Calculated properties

When Cr1 Mg14 Mn1 O16 [Pmmm] is calculated with HSE06, the largest absolute integrated magnetization in any Mn atomic sphere is 4.15 μ_B and the largest absolute integrated magnetization in any Cr atomic sphere is 3.13 μ_B.
We ran HSE06 on Ba1 O2 Rh1 [Cmcm] and found that its largest absolute integrated magnetization in any Rh atomic sphere is 0.28 μ_B.
When infinite-layer NdNiO₂ is calculated with HSE06 (remark: 4f moments left out), the largest absolute integrated magnetization in any Ni atomic sphere is 1.20 μ_B.
When F6 Li1 Mn1 V1 [P321] is calculated with HSE06, the largest absolute integrated magnetization in any Mn atomic sphere is 4.26 μ_B and the largest absolute integrated magnetization in any V atomic sphere is 1.53 μ_B.
We ran HSE06 on As1 Cu2 Fe1 O6 [P1] and found that its largest absolute integrated magnetization in any Fe atomic sphere is 3.96 μ_B, its largest absolute integrated magnetization in any Cu atomic sphere is 0.76 μ_B and its largest absolute integrated magnetization in any O atomic sphere is 0.20 μ_B.
We ran HSE06 on Cu1 La1 O3 [P4/mbm] and found that its largest absolute integrated magnetization in any Cu atomic sphere is 0.98 μ_B.
We ran HSE06 on Ca1 Fe1 La1 O6 Ta1 [Pc] and found that its largest absolute integrated magnetization in any Fe atomic sphere is 3.46 μ_B.
We ran HSE06 on Cu1 O6 Rh1 Sr3 [C2/c] and found that its largest absolute integrated magnetization in any Cu atomic sphere is 0.70 μ_B and its largest absolute integrated magnetization in any Rh atomic sphere is 0.57 μ_B.
We ran HSE06 on Co1 O5 Ra3 [I4/mcm] and found that its largest absolute integrated magnetization in any Co atomic sphere is 3.05 μ_B and its largest absolute integrated magnetization in any O atomic sphere is 0.38 μ_B.
When Co1 O6 Po1 Ra1 [C2] is calculated with HSE06, the largest absolute integrated magnetization in any Co atomic sphere is 0.94 μ_B.
We ran HSE06 on Nb4 Se8 Si1 [R3m] and found that its largest absolute integrated magnetization in any Nb atomic sphere is 0.47 μ_B.
We ran HSE06 on Co1 Gd2 Mg1 O6 [R3̄] and found that its largest absolute integrated magnetization in any Gd atomic sphere is 6.87 μ_B and its largest absolute integrated magnetization in any Co atomic sphere is 0.98 μ_B.
When Rb2Na(O2)4 [C2/m] is calculated with HSE06, the largest absolute integrated magnetization in any O atomic sphere is 0.46 μ_B.
We ran HSE06 on Br8 Co2 Tl3 [P1̄] and found that its largest absolute integrated magnetization in any Co atomic sphere is 2.54 μ_B.
We ran HSE06 on Br4 Fe1 Na1 [P4̄2c] and found that its largest absolute integrated magnetization in any Fe atomic sphere is 3.94 μ_B and its largest absolute integrated magnetization in any Br atomic sphere is 0.13 μ_B.
We ran HSE06 on Ba2VF6 [P21/c] and found that its largest absolute integrated magnetization in any V atomic sphere is 2.23 μ_B.
We ran HSE06 on Cd2CoO4 [P21/c] and found that its largest absolute integrated magnetization in any Co atomic sphere is 1.09 μ_B.
We ran HSE06 on AgNiRhF6 [P42nm] and found that its largest absolute integrated magnetization in any Ni atomic sphere is 1.77 μ_B.
We ran HSE06 on SrAgNiF6 [P21/c] and found that its largest absolute integrated magnetization in any Ni atomic sphere is 1.70 μ_B and its largest absolute integrated magnetization in any Ag atomic sphere is 0.61 μ_B.
We ran HSE06 on Bi1 Co1 Se1 [Pmn2₁] and found that its largest absolute integrated magnetization in any Co atomic sphere is 1.13 μ_B.
We ran HSE06 on NaYbFeO3 [C2/m] and found that its largest absolute integrated magnetization in any Fe atomic sphere is 3.40 μ_B, its largest absolute integrated magnetization in any Yb atomic sphere is 0.98 μ_B and its largest absolute integrated magnetization in any O atomic sphere is 0.11 μ_B.
We ran HSE06 on weberite Na₂NiInF₇ and found that its largest absolute integrated magnetization in any Ni atomic sphere is 1.75 μ_B.
We ran HSE06 on Ba7Mn8V2O10F23 [Cmmm] and found that its largest absolute integrated magnetization in any Mn atomic sphere is 4.27 μ_B.
When Cr(NH₃)₂HP₂O₇·3H₂O [P1̄] is calculated with HSE06, the largest absolute integrated magnetization in any Cr atomic sphere is 2.46 μ_B.